DFT results

r²SCAN gives Li₆PaO₆ (R3̄m, No. 166) an electric field gradient Vzz at Li of 0.15 ×10²¹ V/m², an asymmetry parameter of the electric field gradient at Li of 0.07, an absolute value of the nuclear quadrupole coupling constant of lithium of 0.145 MHz, a highest pure quadrupole resonance frequency of lithium of 0.072 MHz, an electric field gradient Vzz at O of 2.71 ×10²¹ V/m² and an asymmetry parameter of the electric field gradient at O of 0.08. r2SCAN+U predicts that La3CoO7 (Cmcm) has an electric field gradient Vzz at Co of 12.4 ×10²¹ V/m², an asymmetry parameter of the electric field gradient at Co of 0.81, an absolute value of the nuclear quadrupole coupling constant of cobalt of 126 MHz and a highest pure quadrupole resonance frequency of cobalt of 25.1 MHz. r²SCAN gives Mn₂Pd₈Ga (Immm, No. 71) an electric field gradient Vzz at Mn of -0.17 ×10²¹ V/m², an asymmetry parameter of the electric field gradient at Mn of 0.96, an absolute value of the nuclear quadrupole coupling constant of manganese of 1.40 MHz, a highest pure quadrupole resonance frequency of manganese of 0.372 MHz, an electric field gradient Vzz at Ga of 1.35 ×10²¹ V/m² and an asymmetry parameter of the electric field gradient at Ga of 0.46. r²SCAN predicts that NaY(BH4)4 (Cmcm) has an electric field gradient Vzz at Na of -0.94 ×10²¹ V/m², an asymmetry parameter of the electric field gradient at Na of 0.44, an absolute value of the nuclear quadrupole coupling constant of sodium of 2.35 MHz, a highest pure quadrupole resonance frequency of sodium of 1.21 MHz, an electric field gradient Vzz at Y of 0.85 ×10²¹ V/m² and an asymmetry parameter of the electric field gradient at Y of 0.99. r2SCAN+rVV10 gives RbGaCl₃ (P2₁/c, No. 14) an electric field gradient Vzz at Rb of 2.50 ×10²¹ V/m², an asymmetry parameter of the electric field gradient at Rb of 0.96, an absolute value of the nuclear quadrupole coupling constant of rubidium of 8.07 MHz, a highest pure quadrupole resonance frequency of rubidium of 4.61 MHz, an electric field gradient Vzz at Ga of -9.49 ×10²¹ V/m² and an asymmetry parameter of the electric field gradient at Ga of 0.28. r²SCAN gives SrMg₂ZnF₈ (Cmmm, No. 65) an electric field gradient Vzz at Sr of 6.15 ×10²¹ V/m², an asymmetry parameter of the electric field gradient at Sr of 0.35, an absolute value of the nuclear quadrupole coupling constant of strontium of 45.3 MHz, a highest pure quadrupole resonance frequency of strontium of 7.48 MHz, an electric field gradient Vzz at Mg of 1.39 ×10²¹ V/m² and an asymmetry parameter of the electric field gradient at Mg of 0.73. r²SCAN predicts that CsAuF₃ (C2/m, No. 12) has an electric field gradient Vzz at Cs of 3.12 ×10²¹ V/m², an asymmetry parameter of the electric field gradient at Cs of 0.30, an absolute value of the nuclear quadrupole coupling constant of cesium of 0.259 MHz and a highest pure quadrupole resonance frequency of cesium of 0.055 MHz. r²SCAN predicts that Y₄TiIr₅ (P4/mmm, No. 123) has an electric field gradient Vzz at Ti of 0.65 ×10²¹ V/m², an asymmetry parameter of the electric field gradient at Ti of 0.00, an absolute value of the nuclear quadrupole coupling constant of titanium of 3.86 MHz and a highest pure quadrupole resonance frequency of titanium of 0.827 MHz. r2SCAN+rVV10 predicts that calcium lanthanum sulphide (Pnma, No. 62) has an electric field gradient Vzz at Ca of 1.16 ×10²¹ V/m², an asymmetry parameter of the electric field gradient at Ca of 0.64, an absolute value of the nuclear quadrupole coupling constant of calcium of 1.14 MHz and a highest pure quadrupole resonance frequency of calcium of 0.235 MHz. r2SCAN+rVV10 gives Ba₃Pd₂Sb₄ (C2/m, No. 12) an electric field gradient Vzz at Pd of -6.45 ×10²¹ V/m², an asymmetry parameter of the electric field gradient at Pd of 0.61, an absolute value of the nuclear quadrupole coupling constant of palladium of 103 MHz and a highest pure quadrupole resonance frequency of palladium of 29.0 MHz. r²SCAN gives La₂Mg₁₅Ag₂ (R3̄m, No. 166) an electric field gradient Vzz at La of -1.08 ×10²¹ V/m², an asymmetry parameter of the electric field gradient at La of 0.00, an absolute value of the nuclear quadrupole coupling constant of lanthanum of 5.37 MHz, a highest pure quadrupole resonance frequency of lanthanum of 1.15 MHz, an electric field gradient Vzz at Ag of 0.15 ×10²¹ V/m² and an asymmetry parameter of the electric field gradient at Ag of 0.00. r²SCAN predicts that Sc₄SnBiN (Cmcm, No. 63) has an electric field gradient Vzz at N of 2.03 ×10²¹ V/m², an asymmetry parameter of the electric field gradient at N of 0.01, an absolute value of the nuclear quadrupole coupling constant of nitrogen of 1.00 MHz and a highest pure quadrupole resonance frequency of nitrogen of 0.755 MHz. r²SCAN gives SrIrO₃ (R3̄c, No. 167) an electric field gradient Vzz at Sr of 5.33 ×10²¹ V/m², an asymmetry parameter of the electric field gradient at Sr of 0.00, an absolute value of the nuclear quadrupole coupling constant of strontium of 39.3 MHz, a highest pure quadrupole resonance frequency of strontium of 6.55 MHz, an electric field gradient Vzz at O of 13.3 ×10²¹ V/m² and an asymmetry parameter of the electric field gradient at O of 0.08. r2SCAN+rVV10 predicts that KTlCdCl₆ (P312, No. 149) has an electric field gradient Vzz at K of -0.40 ×10²¹ V/m², an asymmetry parameter of the electric field gradient at K of 0.00, an absolute value of the nuclear quadrupole coupling constant of potassium of 0.576 MHz, a highest pure quadrupole resonance frequency of potassium of 0.288 MHz, an electric field gradient Vzz at Tl of 0.125 ×10²¹ V/m² and an asymmetry parameter of the electric field gradient at Tl of 0.00. r²SCAN predicts that beta-pyrochlore RbOs₂O₆ has an electric field gradient Vzz at Rb of -2.20 ×10²¹ V/m², an asymmetry parameter of the electric field gradient at Rb of 0.93, an absolute value of the nuclear quadrupole coupling constant of rubidium of 7.11 MHz, a highest pure quadrupole resonance frequency of rubidium of 4.03 MHz, an electric field gradient Vzz at O of 7.31 ×10²¹ V/m² and an asymmetry parameter of the electric field gradient at O of 0.33. r2SCAN+rVV10 gives Li₂PbThBr₈ (P1̄, No. 2) an electric field gradient Vzz at Li of 0.083 ×10²¹ V/m², an asymmetry parameter of the electric field gradient at Li of 0.53, an absolute value of the nuclear quadrupole coupling constant of lithium of 0.080 MHz, a highest pure quadrupole resonance frequency of lithium of 0.042 MHz, an electric field gradient Vzz at Pb of -18.0 ×10²¹ V/m² and an asymmetry parameter of the electric field gradient at Pb of 0.81.